1. CaScB4C2 in Immm: r²SCAN net magnetic moment 0.00 μB/atom
2. beryllium pyrophosphate (Be₂P₂O₇) in C2/m: r²SCAN+rVV10 net magnetic moment 0.00 μB/atom
3. BaCd₂P₂ in P3̄m1: r²SCAN net magnetic moment 0.00 μB/atom
4. Dy₂CuGe₄O₁₂ in P1̄: r²SCAN (remark: 4f moments left out; the magnetic order is undecided) net magnetic moment 0.05 μB/atom